| Formula | Space group | Case | Functional | Remark | E_form [eV atom⁻¹] |
|---|---|---|---|---|---|
| LiGe2H3O5 | P1 | - | r²SCAN | - | -1.29 |
| HfZr2InB | P4/mmm | - | r²SCAN | - | -0.49 |
| Na4(O2)F6 | P-1 | - | r²SCAN | - | -1.92 |
| CrAmS3 | Pnma | - | r²SCAN | - | -1.51 |
| BaTmNpO6 | P-31c | - | r²SCAN | - | -3.22 |
| V4Cr2C3S3 | C2/c | - | r²SCAN | - | -0.68 |
| Rb3Li2GaMo4O16 | I-42d | - | r²SCAN | - | -2.24 |
| TiMoS2Te2 | P-6m2 | - | SCAN | doubtful: it includes the strain energy of another functional's geometry | -0.81 |
| PbNi2F9 | C2 | - | r2SCAN+U | - | -2.02 |
| ZnGa6Al | C2/m | - | r²SCAN | - | 0.09 |
| La5As4Te | C2/m | - | r2SCAN+rVV10 | - | -1.88 |
| Ni5B3 | I4/mcm | - | r²SCAN | - | -0.25 |
| C5H9N2O8Tm | C2221 | - | r2SCAN+rVV10 | - | -1.10 |
| K2MgSiS4 | I-42m | - | r2SCAN+D3(BJ)-ATM | - | -1.44 |
| Hf4Co2NiPd | Pmm2 | (1+1) SL | PET-OMat-S (machine-learned potential) | - | -0.49 |
| CaMgGe | F-43m | - | BLYP+D3 | - | -0.68 |
| B3 beryllium selenide | - | - | AM05 | - | -0.76 |
| Zn0.75Mg0.25GeP2 | I-42d | random alloy | r²SCAN | - | -0.31 |
| YCrB4-type YbAlB4 | - | - | r²SCAN | - | -0.51 |
| Ca2MgS3 | P-3m1 | - | r²SCAN | - | -2.19 |
| Fe2BP3O12 | P63/m | - | MS2 | - | -2.05 |
| Rb6OsP4 | P63mc | - | r2SCAN+rVV10 | - | -0.40 |
| TaTi2C2 | P63/mmc | - | GGA-PBEsol | - | -0.70 |
| ZrTaSe2Te2 | P3m1 | - | SCAN+rVV10 | - | -0.86 |
| LaI4 | P-1 | - | rev-vdW-DF2 | - | -1.23 |
| BaVO3 | Pm-3m | - | r²SCAN | - | -2.96 |
| TlIn2Br3 | P21/m | - | r2SCAN+rVV10 | - | -0.81 |
| Cs2SrPa2O7 | I4/mmm | - | r²SCAN | - | -3.27 |
| PtCu2In | P4/mmm | - | LDA | - | -0.21 |
| Be8(SeO5)(SeO4)7 | P1 | - | r²SCAN | - | -1.35 |
| Sr3Pt8Au | R3m | - | r²SCAN | - | -0.74 |
| K2TlAs | Pbcm | - | r2SCAN+rVV10 | - | -0.43 |